DFT results

MgTiCo6C2 (P4/mmm) by PBEsol => volume of the unit cell (Z = 1) 103.5 Å³, volume per atom 10.35 Å³
CaRh3InGe (P-6m2) by r²SCAN => volume of the unit cell (6 atoms) 111.3 Å³
HfSnSe4 (P2/m) by rev-vdW-DF2 => volume of the unit cell 155.1 Å³, number of formula units Z 1
PbF4 (I4/mmm) by LDA => volume of the unit cell (Z = 2) 132.0 Å³, volume per atom 13.20 Å³
cubic BaSnO3 (Pm-3m) by rigid-ion Morse (force field) => volume of the unit cell (Z = 1) 70.20 Å³
CaGeN2 (I-42d) by r²SCANh => volume of the unit cell 209.0 Å³, number of formula units Z 4
Rb3Sr2RuO6 (C2/m, monoclinic) by r²SCAN => volume of the unit cell (Z = 2) 409.9 Å³
ThVN3 (C2/c, monoclinic) by r²SCAN => volume of the unit cell (Z = 8) 583.6 Å³
LiFeO2 (P-4n2, tetragonal) by r²SCAN+U => volume of the unit cell (8 atoms) 71.52 Å³
RbTaN2 (I-42d, tetragonal) by PBE => volume of the unit cell 323.2 Å³, number of atoms in the cell 16
InN (P-6m2, hexagonal) by GFN1-xTB (tight binding) => volume of the unit cell (Z = 1) 30.46 Å³, volume per atom 15.23 Å³
FePb2 (P42/mnm, tetragonal) by r²SCAN (remark: not the ground state) => volume of the unit cell (Z = 2) 159.6 Å³
KCdScCl6 (P-31c, trigonal) by r²SCAN+rVV10 => volume of the unit cell (Z = 2) 506.3 Å³
CaAl2TiO6 (R32, rhombohedral) by rigid-ion Morse (force field) => volume of the unit cell (hexagonal axes) 301.4 Å³, number of formula units Z 3, volume per atom 10.05 Å³
paraelectric h-LuFeO3 by r²SCAN+rVV10 => volume of the unit cell 119.9 Å³, number of atoms in the cell 10
NbRuFeIn (F-43m, cubic) by PBEsol => volume of the unit cell (16 atoms) 237.8 Å³, volume per atom 14.86 Å³
Ba2Mg3CdAs4 (C222, orthorhombic) by r²SCAN+rVV10 => volume of the unit cell (20 atoms) 512.6 Å³, volume per atom 25.63 Å³
NiW2 (Fm-3m, cubic) by PBEsol => volume of the unit cell (Z = 4) 186.5 Å³
Co6HfZr2Si6 (C2/m, monoclinic) by MS2 => volume of the unit cell (Z = 2) 395.4 Å³
Ni2Al3In3 (P2/m, monoclinic) by vdW-DF-cx => volume of the unit cell 141.6 Å³, number of formula units Z 1
In3S (R-3m) by PBEsol => volume of the unit cell (hexagonal axes, 12 atoms) 292.7 Å³, volume per atom 24.40 Å³
CoNiSi2 (P4/mmm, tetragonal) by r²SCAN => volume of the unit cell 42.31 Å³, number of atoms in the cell 4
β-Ta (P42/mnm) by EAM (force field) => volume of the unit cell 547.4 Å³, number of atoms in the cell 30
LiYb2MgSn2 (P-6m2, hexagonal) by r²SCAN => volume of the unit cell (6 atoms) 147.7 Å³